DFT results

r2SCAN+rVV10 with HSE06 band edges gives a Ca (110) [Fm-3m] contact on Ca3SnO (110) [Pm-3m] (remark: this method failed a lab check: a barrier's change between two metals on one substrate) an n-SBH of 0.153 eV and a p-SBH of 0.0880 eV.

r2SCAN with HSE06 band edges predicts that PtZn in contact with β-Ga2O3 (010) (remark: this method failed its lab check) has an n-SBH of 0.46 eV and a p-SBH of 3.72 eV.

r2SCAN+rVV10 with HSE06 band edges gives a Fe (110)/Ga2O3 (100) (β-gallia type) stack an n-SBH of 0.334 eV.

r2SCAN with HSE06 band edges predicts that TiIr in contact with β-Ga2O3 (010) (remark: this method failed its lab check) has an n-SBH of 0.31 eV and a p-SBH of 3.88 eV.

r2SCAN with HSE06 band edges gives LaB6 on O-terminated diamond(111) (remark: this method failed its lab check) an n-SBH of 2.71 eV and a p-SBH of 2.58 eV.

r2SCAN with HSE06 band edges gives Hf3Si2 on GaAs(110) (remark: this method failed a lab check: a barrier's change between two contacts on one III–V crystal; this method failed a lab check: a barrier's change between two nitrides or other such compounds on Si or Ge) an n-SBH of 0.53 eV and a p-SBH of 0.69 eV.

r2SCAN with HSE06 band edges predicts that HfSi on Si(111) (remark: this method failed its lab check) has an n-SBH of 0.19 eV and a p-SBH of 0.93 eV. As measured, HfSi on Si has a Schottky barrier for electrons of 0.53 eV (n-type Si).

r2SCAN+rVV10 with HSE06 band edges gives Fm-3m Co2MnSn(110) on Imma Zn2SnO4(010) [spinel (110)] (remark: this method failed a lab check: a barrier's change between two metals on one substrate) an n-SBH of 0.37 eV and a p-SBH of 2.44 eV.

r2SCAN+rVV10 with HSE06 band edges gives a TaP (101) [I41md] contact on AlN (10-10) [P63mc] (remark: this method failed a lab check: a barrier's change between two metals on one substrate) an n-SBH of 2.34 eV and a p-SBH of 3.30 eV.

r2SCAN with HSE06 band edges gives GdSi2 on Si(001), with segregated Zn (remark: this method failed its lab check; 4f levels left out) an n-SBH of 0.37 eV and a p-SBH of 0.75 eV.

r2SCAN with HSE06 band edges gives RhSi in contact with Si (111), with interfacial W (remark: this method failed its lab check) an n-SBH of 0.59 eV and a p-SBH of 0.53 eV.

r2SCAN+rVV10 with HSE06 band edges gives an Au (110) [Fm-3m] contact on Sr2ZnN2 (110) [I4/mmm], coincidence cell 4 (remark: this method failed a lab check: a barrier's change between two metals on one substrate) an n-SBH of 0.586 eV and a p-SBH of 1.04 eV.

r2SCAN+rVV10 with HSE06 band edges gives SnS2 monolayer/Ag (110) (remark: this method failed a lab check: a barrier's change between two contacts, against spectra) an n-SBH of 0.131 eV and a p-SBH of 2.33 eV.

r2SCAN+rVV10 with HSE06 band edges predicts that a Pt (111) [Fm-3m] contact on MgTe (11-20) [P63mc] (remark: this method failed a lab check: a barrier's change between two metals on one substrate) has an n-SBH of 1.35 eV and a p-SBH of 1.77 eV.

r2SCAN+rVV10 with HSE06 band edges predicts that a Ti (10-10) [P63/mmc] contact on CdTe (110) [F-43m] (remark: this method failed a lab check: a barrier's change between two metals on one substrate) has an n-SBH of -0.129 eV and a p-SBH of 1.42 eV. Experiment gives Ti on CdTe a Schottky barrier for holes of 1.15 eV.

r2SCAN with hybrid band edges predicts that Si0.7Ti0.3O2 on top of MoS2 monolayer (remark: a learned potential made the glass; this method failed its lab check) has a barrier height for electrons going from MoS2 to Si0.7Ti0.3O2 of 1.43 eV and a barrier height for holes going from MoS2 to Si0.7Ti0.3O2 of 3.693 eV.

r2SCAN with HSE06 band edges gives C49-TiSi2 in contact with Si (111), with interfacial Sn (remark: this method failed its lab check) an n-SBH of 0.46 eV and a p-SBH of 0.66 eV.

r2SCAN with HSE06 band edges gives RhIn on AlGaN2(0001) (remark: this method failed its lab check) an n-SBH of 1.51 eV and a p-SBH of 2.67 eV.

r2SCAN+rVV10 with HSE06 band edges predicts that a La (111) [Fm-3m] contact on WSe2 (0001) [P63/mmc] (remark: this method failed a lab check: a barrier's change between two metals on one substrate) has an n-SBH of 0.727 eV and a p-SBH of 0.688 eV.

r2SCAN+rVV10 with HSE06 band edges predicts that a HfSiS (001) [P4/nmm] contact on MgIn2S4 (100) [Fd-3m] (remark: this method failed a lab check: a barrier's change between two metals on one substrate) has an n-SBH of 0.12 eV and a p-SBH of 2.60 eV.

r2SCAN+rVV10 with HSE06 band edges predicts that a MoP (10-11) [P-6m2] contact on Al2O3 (100) [C2/m] (remark: this method failed a lab check: a barrier's change between two metals on one substrate) has an n-SBH of 2.50 eV and a p-SBH of 4.14 eV.

r2SCAN+rVV10 with HSE06 band edges gives a NbSe2 (0001) [P63/mmc] contact on Ba2TiO4 (010) [P21/c] (remark: this method failed a lab check: a barrier's change between two metals on one substrate) an n-SBH of 5.05 eV and a p-SBH of 0.712 eV.

r2SCAN+rVV10 with HSE06 band edges gives a Cu (100) [Fm-3m] contact on BiVO4 (010) [Pbcn] (remark: this method failed a lab check: a barrier's change between two metals on one substrate) an n-SBH of 0.373 eV and a p-SBH of 3.18 eV.

r2SCAN with HSE06 band edges predicts that Na in contact with InGaAs2 (001) (remark: this method failed a lab check: a barrier's change between two contacts on one III–V crystal; this method failed a lab check: a barrier's change between two nitrides or other such compounds on Si or Ge) has an n-SBH of -0.22 eV and a p-SBH of 0.73 eV.

r2SCAN with HSE06 band edges predicts that ZrB2 in contact with BP (110) (remark: this method failed a lab check: a barrier's change between two contacts on one III–V crystal; this method failed a lab check: a barrier's change between two nitrides or other such compounds on Si or Ge) has an n-SBH of 1.28 eV and a p-SBH of 0.67 eV.

r2SCAN+rVV10 with HSE06 band edges gives monolayer HfSe2 on RhTe2 (remark: this method failed a lab check: a barrier's change between two contacts, against spectra) an n-SBH of 0.338 eV and a p-SBH of 0.799 eV.

r2SCAN+rVV10 with HSE06 band edges predicts that a Ni (001)/HfO2 (100) (polar orthorhombic hafnia type) stack has an n-SBH of 2.07 eV. In the lab, Ni on HfO2 shows a Schottky barrier for electrons of 3.4 eV (ALD film on (100) Si, internal photoemission).

r2SCAN+rVV10 with HSE06 band edges gives P63/mmc Zr(10-11) on I-42d AgInTe2(110) (remark: this method failed a lab check: a barrier's change between two metals on one substrate) an n-SBH of -0.0446 eV and a p-SBH of 0.841 eV.

r2SCAN+rVV10 with HSE06 band edges predicts that I4/mcm Fe2B(001) on F-43m BeSe(100) (remark: this method failed a lab check: a barrier's change between two metals on one substrate) has an n-SBH of 2.05 eV and a p-SBH of 1.29 eV.

r2SCAN+rVV10 with HSE06 band edges gives a CoGa (111) [Pm-3m] contact on MnTe (0001) [P63/mmc] (remark: this method failed a lab check: a barrier's change between two metals on one substrate) an n-SBH of 1.18 eV and a p-SBH of -0.110 eV.

r2SCAN with HSE06 band edges predicts that TaB2 in contact with 4H-SiC (000-1) (remark: this method failed its lab check) has an n-SBH of 0.37 eV and a p-SBH of 2.77 eV.

r2SCAN+rVV10 with HSE06 band edges predicts that a Fe3Al (111) [Fm-3m] contact on MoS2 (0001) [R3m] (remark: this method failed a lab check: a barrier's change between two metals on one substrate) has an n-SBH of 0.58 eV and a p-SBH of 0.83 eV.